DFT results

Compound	Functional	Work of separation [J/m2]	Shortest interatomic distance across the interface [Å]	Interface dipole (ID) [eV]
cubic CaF₂(110) on top of orthorhombic KAuO₂(011)	r2SCAN+rVV10	0.54	2.40	-0.89